DFT results

When MnPt12In3 in P4/mmm is calculated with r²SCAN, the manganese electric field gradient (Vzz) is -0.35 ×10²¹ V/m², the (Vxx − Vyy)/Vzz at the Mn site is 0.00, the Mn quadrupolar coupling constant CQ (absolute value) is 2.77 MHz and the highest ν_NQR(Mn) is 0.832 MHz.
We ran r²SCAN on La3AlTiS7 in P63 and found that its convex hull distance ΔE_hull is 0.0 meV/atom, its atomization energy per atom is 5.53 eV atom⁻¹ and its density ρ is 4.27 g/cc.
When Rh2Si3Bi in R-3m is calculated with r²SCAN, the density ρ is 7.67 g/cc, the E_hull (compound itself excluded from the hull) is 371 meV/atom, the atomization energy per atom is 4.73 eV atom⁻¹ and the DOS at the Fermi level is 0.37 per eV per atom.
We ran HSE06 on Ra2Cu2AmNbO8 in P4/mmm and found that its calculated band-gap energy is 1.4 eV.
When Dy2O2Te in I4/mmm is calculated with r²SCAN, the wavenumber of the most intense Raman band is 527 1/cm and the average high-frequency dielectric constant ε∞ is 6.35.
When Sc8Fe2Pd in C2/m is calculated with r²SCAN, the highest spin moment in any atom-centred sphere is 1.96 μ_B.
When RbBeCrTe3 in Cmcm is calculated with r²SCAN+rVV10, the rubidium electric field gradient (Vzz) is 2.73 ×10²¹ V/m², the (Vxx − Vyy)/Vzz at the Rb site is 0.53, the Rb quadrupolar coupling constant CQ (absolute value) is 8.81 MHz, the highest ν_NQR(Rb) is 4.61 MHz, the beryllium electric field gradient (Vzz) is 0.15 ×10²¹ V/m² and the (Vxx − Vyy)/Vzz at the Be site is 0.76.
We ran r²SCAN on Ca10(AsO4)6Se in P-3 (at 300 K) and found that its κL along a is 1.3 W/(m·K), its lattice thermal conductivity along the b axis is 1.3 W/(m·K) and its κph ∥ c is 1.5 W/(m·K).
When YZrCu4 in Pmmm is calculated with r²SCAN, the imaginary part of the dielectric constant due to interband transitions at 0.5 eV is 91, the imaginary part of the dielectric constant due to interband transitions at 0.75 eV is 69, the imaginary part of the dielectric constant due to interband transitions at 1 eV is 50, the imaginary part of the dielectric constant due to interband transitions at 1.25 eV is 36, the imaginary part of the dielectric constant due to interband transitions at 1.5 eV is 27 and the imaginary part of the dielectric constant due to interband transitions at 2 eV is 11.
We ran r²SCAN, harmonic on Co5Be3GeSi in R3m and found that its r2SCAN wavenumber of the lowest Γ-point optical phonon (negative when imaginary) is 150 1/cm, its r2SCAN frequency of the highest-lying Γ phonon before the LO-TO correction is 496 1/cm, its DFT (r2SCAN) frequency of the lowest-lying period-doubling lattice mode (imaginary taken as negative) is 84 1/cm, its largest-magnitude imaginary frequency in the r2SCAN phonon spectrum (shown as negative, 0 if none) is 0 1/cm, its maximum phonon frequency (r2SCAN) is 505 1/cm and its first moment of the normalized r2SCAN phonon density of states is 320 1/cm.
When MoWCoNi2Si4 in C2 (at 4 GPa) is calculated with PBEsol, the DOS within ~0.4 eV of EF is 0.507 states/eV per atom.
We ran r²SCAN+U on Sr2CrWO6 in I4/mmm and found that its average net Bader charge per Sr atom is 1.64 e, its average net Bader charge per Cr atom is 1.91 e, its average net Bader charge per W atom is 2.82 e and its average net Bader charge per O atom is -1.33 e.